Simulation summary

PBE gives KLiNb2O6 (space group R32) a unit cell volume (hexagonal axes) of 371.7 Å³, a number of formula units Z of 3 and a volume per atom of 12.39 Å³.
r2SCAN predicts that TlPu2O6 (space group P-31m, No. 162) has a conventional cell volume (Z = 1) of 132.2 Å³ and a volume per atom of 14.69 Å³.
PET-OMat-S+D3(BJ) (machine-learned potential) predicts that cubic boron monoarsenide (space group F-43m, No. 216) has a unit cell volume of 108.7 Å³ and a number of atoms in the cell of 8.
SevenNet-l3i5+D3(BJ) (machine-learned potential) predicts that PbSnBr6 (space group P312, No. 149) has a volume of the conventional unit cell (Z = 1) of 277.6 Å³.
r²SCAN+D4 predicts that HfTa2 (space group P-3m1) has a unit cell volume of 57.66 Å³ and a number of atoms in the cell of 3.
r2SCAN predicts that MoPd6Au (space group P4/mmm, No. 123) has a conventional cell volume of 121.6 Å³ and a number of formula units Z of 1.
r2SCAN gives SrBeSbH (space group P3m1, No. 156) a volume of the conventional unit cell of 76.69 Å³ and a number of atoms in the cell of 4.
r2SCAN gives MoMnCoGa (space group F-43m, No. 216) (remark: doubtful) a cell volume V (Z = 4) of 211.7 Å³ and a volume per atom of 13.23 Å³.
MACE-MPA-0 (machine-learned potential) gives YLu2TaO7 (space group Cmcm, No. 63) a cell volume V of 569.9 Å³ and a number of atoms in the cell of 44.
r2SCAN gives CaAlSn5 (space group C2/m, No. 12) a conventional cell volume (28 atoms) of 875.8 Å³ and a volume per atom of 31.28 Å³.
MACE-MPA-0 (machine-learned potential) predicts that thiospinel magnesium thiochromite has a unit cell volume of 1061 Å³, a number of atoms in the cell of 56 and a volume per atom of 18.95 Å³.
r²SCAN+rVV10 predicts that Cs2PbO2 (space group P-1, No. 2) has a volume of the conventional unit cell of 555.0 Å³ and a number of formula units Z of 4.
r2SCAN predicts that RbPt3In5Ga (space group Pmmn, No. 59) has a unit cell volume of 497.0 Å³ and a number of formula units Z of 2.
PBE predicts that SrZnOTe (space group Cmcm) has a unit cell volume of 417.9 Å³ and a number of formula units Z of 4.
r²SCAN+rVV10 predicts that Sr2SnGeSe4 (space group P2/m) has a cell volume of 222.3 Å³ and a number of formula units Z of 1.
MS-PBEl gives HfZr2AlN (space group Cmcm, No. 63) a unit-cell volume of 344.9 Å³ and a number of formula units Z of 4.
PBEsol predicts that Hf5Cd (space group P4/mmm) has a unit cell volume (6 atoms) of 127.4 Å³.
PBEsol predicts that PtAlO4 (space group Pmmm) has a cell volume V (12 atoms) of 120.2 Å³ and a volume per atom of 10.02 Å³.
r2SCAN gives LuPdAu (space group I4mm, No. 107) a unit cell volume of 114.0 Å³ and a number of atoms in the cell of 6.
PBE gives cubic lead(II) zirconate (space group Pm-3m, No. 221) a unit cell volume of 73.99 Å³, a number of atoms in the cell of 5 and a volume per atom of 14.80 Å³.
PBE gives lanthanum silver oxysulfide (space group P4/nmm, No. 129) a conventional cell volume of 151.9 Å³ and a number of atoms in the cell of 8.
rVV10 predicts that Mg2Pb4I11Br (space group Pm, No. 6) has a cell volume V of 707.0 Å³, a number of formula units Z of 1 and a volume per atom of 39.28 Å³.
PBEsol gives Sr2H2ClBr (space group P4mm, No. 99) a cell volume V of 119.7 Å³, a number of atoms in the cell of 6 and a volume per atom of 19.94 Å³.
MS-PBEl predicts that Al2Ga3N3As2 (space group C2, No. 5) has a unit cell volume (Z = 2) of 302.5 Å³.